formula & method & remark & electron barrier [eV] & hole barrier [eV] \\
\hline
Pm-3m LuPd(110) on R-3m KPrTe2(10-14) & r2SCAN+rVV10 with HSE06 band edges & this method failed a lab check: a barrier's change between two metals on one substrate; 4f levels left out & 0.21 & 1.39 \\